First-principles data

Ti2NbHfO8 in P422 by PET-OMat-S (machine-learned potential) → unit cell volume (Z = 1) 126.0 Å³
AlCu5 in Amm2 by r²SCAN → unit cell volume (12 atoms) 142.9 Å³
In2Ag2TeS3 in C2 by GGA-PBEsol → cell volume V (16 atoms) 412.5 Å³
Ga5RhIrBa in C2/m by GGA-PBEsol → unit cell volume (Z = 4) 613.9 Å³